{"compound": "Pb(AsF6)F", "space_group": "P-1", "method": "r²SCAN+rVV10", "ΔE_hydrolysis (to HF) [eV per H₂O]": 0.20}
{"compound": "trigonal Cr4Er2O15", "space_group": "P-3, trigonal", "method": "r²SCAN+U", "remark": "4f levels left out", "calculated energy band gap [eV]": 2.09}